Within PET-OMat-S (machine-learned potential), ordered Cd0.5Mg0.5Te (I-42d) is found to have a unit-cell volume (16 atoms) of 566.7 Å³ and a volume per atom of 35.42 Å³. K2In2Fe2O7 (P-31m) was studied in PBE+U, where its unit cell volume (13 atoms) equals 187.5 Å³. C15H8F2O (Pmn21) was studied in r²SCAN+rVV10, where its cell volume (Z = 2) equals 548.1 Å³. TiCo5Bi (P3) was studied in DFT-r2SCAN, where its conventional cell volume equals 689.9 Å³ and its number of atoms in the cell equals 49. Within DFT (LDA), 3C-GeC is found to have a volume of the unit cell of 91.48 Å³ and a number of formula units Z of 4. Within DFT-r2SCAN, Y4NiMnCr2O12 (P-1) is found to have a unit-cell volume (20 atoms) of 217.2 Å³. WMoO4 (P-421m) was studied in DFT-PBEsol, where its unit cell volume equals 132.4 Å³, its number of formula units Z equals 2 and its volume per atom equals 11.04 Å³. Within MACE-MPA-0 (machine-learned potential), HfZrCuNiSn4 (Pmm2) is found to have a unit cell volume (Z = 1) of 158.6 Å³ and a volume per atom of 19.82 Å³.